IrNi2RuSi2 (space group P4mm) was studied in PBEsol+DMFT, where its largest lasting moment of a d shell in the paramagnet equals 0.357 μB, its largest instantaneous moment of a d shell equals 1.492 μB and its mass enhancement of the quasiparticles equals 1.321.
NiAs-type STi was studied in PBEsol+DMFT, where its largest lasting moment of a d shell in the paramagnet equals 0.215 μB, its largest instantaneous moment of a d shell equals 1.621 μB and its mass enhancement of the quasiparticles equals 1.285.
Within PBEsol+DMFT, CoInNiSb (space group Pmma) (under biaxial strain of -1.5% in the (100) plane) is found to have a largest lasting moment of a d shell in the paramagnet of 0.434 μB, a largest instantaneous moment of a d shell of 1.420 μB and a mass enhancement of the quasiparticles of 1.668.
Within PBEsol+DMFT, Co5Pd (space group P-3m1) (at p = 5 GPa) is found to have a largest lasting moment of a d shell in the paramagnet of 1.054 μB, a largest instantaneous moment of a d shell of 1.707 μB and a mass enhancement of the quasiparticles of 2.484.
CaNi2Y (space group P4/mmm) (at the lattice parameters of CaYPt2) was studied in PBEsol+DMFT, where its largest lasting moment of a d shell in the paramagnet equals 0.076 μB, its largest instantaneous moment of a d shell equals 0.952 μB and its mass enhancement of the quasiparticles equals 1.212.
Co_Ni in IrNi2Sb6 (space group P-31m) (site fraction 1/6) was studied in PBEsol+DMFT, where its largest lasting moment of a d shell in the paramagnet equals 0.110 μB and its largest instantaneous moment of a d shell equals 1.317 μB.
Fe3Ni (space group Immm) (at p = 8 GPa) was studied in PBEsol+DMFT, where its largest lasting moment of a d shell in the paramagnet equals 1.767 μB and its largest instantaneous moment of a d shell equals 2.335 μB.
Within PBEsol+DMFT, a (110)-oriented surface of GeNiRh2 (space group Fm-3m) (film thickness 8.3 Å) is found to have a largest lasting moment of a d shell in the paramagnet of 0.703 μB and a largest instantaneous moment of a d shell of 1.200 μB.
Within PBEsol+DMFT, As2La2Ni2SiSn (space group P4mm) (biaxially strained by +1% in the (001) plane, cell otherwise fixed) is found to have a largest lasting moment of a d shell in the paramagnet of 0.076 μB, a largest instantaneous moment of a d shell of 0.978 μB and a mass enhancement of the quasiparticles of 1.153.
Within PBEsol+DMFT, MnS2Te (space group R-3m) (biaxially strained by +2% in the (0001) plane, cell otherwise fixed) is found to have a largest lasting moment of a d shell in the paramagnet of 2.771 μB and a largest instantaneous moment of a d shell of 3.105 μB.
Within PBEsol+DMFT, Co5Ir2Ru3 (space group P3m1) is found to have a largest lasting moment of a d shell in the paramagnet of 0.851 μB, a largest instantaneous moment of a d shell of 1.642 μB and a mass enhancement of the quasiparticles of 1.991.
BiFeO3 (space group P4mm) (+1.5% [100] uniaxial strain) was studied in PBEsol+DMFT, where its largest lasting moment of a d shell in the paramagnet equals 4.665 μB and its largest instantaneous moment of a d shell equals 4.695 μB.
Within PBEsol+DMFT, YFe2Ge2 (space group I4/mmm) is found to have a largest lasting moment of a d shell in the paramagnet of 0.639 μB and a largest instantaneous moment of a d shell of 1.841 μB.
CoGeNiZn (space group F-43m) was studied in PBEsol+DMFT, where its largest lasting moment of a d shell in the paramagnet equals 0.382 μB, its largest instantaneous moment of a d shell equals 1.376 μB and its mass enhancement of the quasiparticles equals 1.543.
Ba2Cl6Cu (space group I4/mmm) was studied in PBEsol+DMFT, where its largest lasting moment of a d shell in the paramagnet equals 0.079 μB, its largest instantaneous moment of a d shell equals 0.480 μB and its mass enhancement of the quasiparticles equals 1.052.
CrRh6Ru2 (space group C2/m) was studied in PBEsol+DMFT, where its largest lasting moment of a d shell in the paramagnet equals 0.400 μB, its largest instantaneous moment of a d shell equals 2.148 μB and its mass enhancement of the quasiparticles equals 1.241.